Calculated properties

When PtGeS (space group Pmn21) is calculated with r²SCAN+rVV10, the unit cell volume is 104.9 Å³ and the number of formula units Z is 2.
When Sn8GePb7 (space group P-4) is calculated with PET-OMat-S (machine-learned potential), the unit cell volume (Z = 1) is 621.6 Å³ and the volume per atom is 38.85 Å³.
When ε-indium monoselenide is calculated with r²SCAN+rVV10, the unit cell volume (8 atoms) is 235.5 Å³ and the volume per atom is 29.44 Å³.
When hydrophilite (calcium chloride) is calculated with PBE0, the unit cell volume is 172.5 Å³ and the number of atoms in the cell is 6.
When SnTe2 (space group P-3m1) is calculated with DFT (LDA), the unit cell volume is 89.59 Å³, the number of formula units Z is 1 and the volume per atom is 29.86 Å³.
We ran DFT-r2SCAN on Ba$_{3}$B$_{2}$ (space group No. 193) and found that its unit cell volume is 427.8 Å³ and its number of atoms in the cell is 10.
When gamma-silicon nitride (space group No. 227) is calculated with PET-OMAD-S (machine-learned potential), the unit cell volume (56 atoms) is 464.9 Å³.
We ran DFT-PBEsol on NaRhCl6 (space group R-3) and found that its unit cell volume (hexagonal axes, Z = 3) is 539.9 Å³.